Computed values

* Ba2CuP2O8 in No. 12: r²SCAN constant-volume heat capacity at 50 K 52 J/(mol K), constant-volume heat capacity at 100 K 114 J/(mol K), constant-volume heat capacity at 200 K 185 J/(mol K), constant-volume heat capacity at 298 K 228 J/(mol K), constant-volume heat capacity at 600 K 286 J/(mol K), constant-volume heat capacity at 1000 K 309 J/(mol K)
* Ni3Ta, (0001)-oriented slab, thickness: approx. 13 Å: PBEsol+DMFT γel 5.128 mJ/(mol K²)